Calculations on HfNbCSb in P63mc with PET-OMat-S (machine-learned potential) yield a unit cell volume of 134.1 Å³, a number of formula units Z of 2 and a volume per atom of 16.76 Å³.

Calculations on Mn₂Tm in No. 194 with r2SCAN meta-GGA yield a unit cell volume (Z = 4) of 230.6 Å³.

With PET-OMAD-S (machine-learned potential), we obtain for Nb₂ZrN in No. 129 a unit cell volume (Z = 2) of 119.7 Å³.

Calculations on Po₃AsP in No. 13 with r2SCAN+D3(BJ) yield a unit cell volume of 589.8 Å³ and a number of formula units Z of 4.

With r2SCAN+rVV10, we obtain for cotunnite (PbCl2) in Pnma a unit cell volume (Z = 4) of 313.8 Å³.

With MACE-MPA-0+D3(BJ) (machine-learned potential), we obtain for Li₄PCl in No. 166 a unit cell volume (hexagonal axes, 18 atoms) of 289.2 Å³.

With MACE-MPA-0 (machine-learned potential), we obtain for FeGaN₂ in No. 115 a unit cell volume (Z = 1) of 45.84 Å³.

With r2SCAN meta-GGA, we obtain for Zn₃Cd₅Se₄Te₄ in No. 160 a unit cell volume (hexagonal axes, 48 atoms) of 1417 Å³.

With r2SCAN+rVV10, we obtain for Tl₂GeTe₅ in No. 127 a unit cell volume (32 atoms) of 1034 Å³.

Calculations on TaScGe in No. 139 with r2SCAN meta-GGA yield a unit cell volume of 226.8 Å³, a number of atoms in the cell of 12 and a volume per atom of 18.90 Å³.

With vdW-DF-cx, we obtain for Ag₃Au₈ in No. 12 a unit cell volume (Z = 2) of 376.4 Å³ and a volume per atom of 17.11 Å³.

With DFT (PBEsol), we obtain for Pd₇Co₂V₂Li in No. 123 a unit cell volume (12 atoms) of 160.0 Å³.

With PET-OMat-S (machine-learned potential), we obtain for IrCoW₅Mo in No. 25 a unit cell volume of 122.8 Å³, a number of formula units Z of 1 and a volume per atom of 15.35 Å³.

Calculations on CrFeMnSe₄ in No. 91 with r2SCAN meta-GGA yield a unit cell volume (Z = 4) of 602.3 Å³.

With r2SCAN+rVV10, we obtain for Tm2Te3 in Fddd a unit cell volume of 2642 Å³, a number of atoms in the cell of 80 and a volume per atom of 33.03 Å³.

With r2SCAN meta-GGA, we obtain for GaInPSb in No. 160 a unit cell volume (hexagonal axes) of 326.7 Å³ and a number of formula units Z of 3.

Calculations on InLiTeSe in No. 24 with r2SCAN+rVV10 yield a unit cell volume of 465.3 Å³, a number of atoms in the cell of 16 and a volume per atom of 29.08 Å³.

Calculations on magnesium germanium arsenide in No. 33 with PET-OMat-S (machine-learned potential) yield a unit cell volume (16 atoms) of 410.3 Å³.

Calculations on ReSeTe in No. 164 with rVV10 yield a unit cell volume of 145.2 Å³ and a number of formula units Z of 2.

Calculations on TaTiCN in P-6m2 with TPSS yield a unit cell volume of 86.41 Å³ and a number of atoms in the cell of 8.

Calculations on TiAuGa in F-43m with MS2 yield a unit cell volume of 218.5 Å³ and a number of formula units Z of 4.

Calculations on InAlNbTe5 in P-1 with r2SCAN+rVV10 yield a unit cell volume of 2080 Å³, a number of formula units Z of 8 and a volume per atom of 32.50 Å³.

Calculations on Mg3SSeTe in Cm with r2SCAN+D4 yield a unit cell volume (Z = 2) of 323.2 Å³.

Calculations on AuIr₃Y₄ in No. 123 with r2SCAN-L yield a unit cell volume of 167.2 Å³ and a number of atoms in the cell of 8.